Simulation summary

crystal	symmetry	system	functional	remark	result	experimental value
NbV3O8	Cm	-	r2SCAN+U and HSE06	signs depend on the cell's orientation	piezoelectric stress coefficient (e11) 0.87 C/m²; piezoelectric stress coefficient (e12) 0.07 C/m²; piezoelectric stress coefficient (e13) -0.03 C/m²; piezoelectric stress coefficient (e15) -0.02 C/m²; piezoelectric stress coefficient (e24) 0.08 C/m²; piezoelectric stress coefficient (e26) -0.11 C/m²	-
In2GaAsSb2	P-4m2	-	vdW-DF3-opt2	-	formation energy -0.11 eV per atom	-
LaHfIr2Zn	I-4m2	-	r2SCAN	-	plasma frequency 3.64 eV; rms Fermi velocity 4.57 ×10⁵ m/s; resistivity times mean free path 18.2 ×10⁻¹⁶ Ω m²; lowest plasma frequency 3.57 eV; highest plasma frequency 3.76 eV; resistivity times mean free path along best axis 17.2 ×10⁻¹⁶ Ω m²	-
monolayer TeO2 stacked on monolayer HfNCl	-	-	r2SCAN+rVV10	-	binding energy 13.8 meV/Å²; spacing 3.03 Å; interface dipole 0.0447 eV	-
DyNiGa2	Cmcm	-	r2SCAN	-	field gradient Vzz (Ni) 3.30 ×10²¹ V/m²; field gradient's asymmetry (Ni) 0.59; quadrupole coupling size (Ni) 12.9 MHz; highest NQR line (Ni) 6.83 MHz; field gradient Vzz (Ga) 6.52 ×10²¹ V/m²; field gradient's asymmetry (Ga) 0.09	-
Ti5TaCo4	P4/mmm	-	r2SCAN+DMFT at 600 K with a fixed double counting, paramagnetic	-	paramagnet's gap by DMFT 0.0 eV; largest instantaneous local moment along one axis by DMFT 1.60 μB; paramagnet's largest lasting local moment along one axis by DMFT 0.44 μB	-
BeCdSi2As4	I-4	-	HSE06+SOC	-	undoped carriers of each sign (900 K) 2.4e+15 per cm³	-
KCuSc2S4	Cmcm	-	r2SCAN	-	energy above hull 8 meV/atom; cohesive energy 4.84 eV/atom; density 3.30 g/cm³	-
GeO2 (germanium(IV) oxide)	C2/m	-	G0W0+BSE	-	refractive index at 589 nm with excitons 1.911	GeO2 (quartz, P3121): refractive index 1.735
tetragonal AlInAs2(100) [zincblende (110)] with a hexagonal SrPd5(10-10) overlayer	-	-	r2SCAN+rVV10	-	shortest distance across 2.35 Å; interface dipole 0.643 eV	-
t-HfO2(100)/tetragonal MgH2(110) interface	-	-	r2SCAN+rVV10 with HSE06 band edges	-	valence offset (film less substrate) -0.87 eV; conduction offset (film less substrate) 0.55 eV	-
TlNi2SbO6	R3	-	r2SCAN+U	-	energy above hull 10 meV/atom; density 7.83 g/cm³; formation energy with spin-orbit coupling -1.292 eV/atom	-
MgO (magnesium monoxide)	-	sodium–boron defect pair (NaMg–BMg)	HSE06	some electrons of B_Mg(-2) may be the host's own	binding energy (positive if they attract) (Fermi level at the conduction band's bottom) -0.06 eV	-
ScRh3Si7	R-3c	dilute substitutional boron on the silicon site (BSi)	r2SCAN	-	heat of solution at saturation 1.40 eV; change of volume -6.5 Å³ per solute atom	-
LaPt2/GaN(000-1)	-	-	r2SCAN	-	interface energy 1.13 J/m²	-
Li2ZnSnS4	Pc	-	r2SCAN	signs depend on the cell's orientation	Pockels coefficient (r11) 2.05 pm/V; Pockels coefficient (r21) -1.08 pm/V; Pockels coefficient (r62) -1.03 pm/V; Pockels coefficient (r31) -0.93 pm/V; Pockels coefficient (r53) -0.87 pm/V; Pockels coefficient (r42) -0.43 pm/V	-